Computed values

CoTa2 (space group Fm-3m)
functional: SevenNet-0 (machine-learned potential)
unit cell volume: 205.9 Å³
number of atoms in the cell: 12
volume per atom: 17.16 Å³

wurtzite CdSe (space group P63mc)
functional: PET-MAD-S 1.6+D3(BJ) (machine-learned potential)
unit cell volume: 113.4 Å³
number of formula units Z: 2
volume per atom: 28.34 Å³

La2O7Pb2 (space group Fd-3m)
functional: r2SCAN
unit cell volume: 1335 Å³
number of formula units Z: 8

Al4N3As (space group Pmm2)
functional: PBEsol
unit cell volume (8 atoms): 100.6 Å³

HgCdP4N8 (space group P-4)
functional: r2SCAN
unit cell volume: 164.8 Å³
number of atoms in the cell: 14

CaH2 (space group Cmce)
functional: PBE
unit cell volume (Z = 4): 151.7 Å³

SrSnSe2 (space group P4/nmm)
functional: optB86b-vdW
unit cell volume (8 atoms): 231.6 Å³

Cu2Ge (space group Fm-3m)
functional: SevenNet-l3i5 (machine-learned potential)
unit cell volume (12 atoms): 184.4 Å³